r2SCAN+U+rVV10 gives Rb3W2Cl9 (P63/mmc) an electron density of states mass of 4.4 m_e, an effective density of conduction states at 300 K of 2.3e+20 per cm³, a distance to the next conduction band of its spin of 0.00 eV, a hole mass of 4.0 m_e, a hole density of states mass of 7.1 m_e and an effective density of valence states at 300 K of 4.8e+20 per cm³.
GGA-PBEsol predicts that LaRuMnSi2 (I-4m2) has a bulk modulus of 134 GPa.
r2SCAN+rVV10 predicts that amorphous niobium hafnium tellurium oxide (Hf/(Nb+Hf+Te) = 0.33, Te/(Nb+Hf+Te) = 0.07) (remark: a learned potential made the glass; this method failed its lab check; its conductivities tend to be low) has a Allen-Feldman thermal conductivity (600 K) of 0.893 W/(m K).
the RPA on formation and cohesion (on r2SCAN's orbitals) gives Y2Zr5O13 (P1) (remark: from hcp Zr) a formation energy by the RPA of -3.78 eV per atom.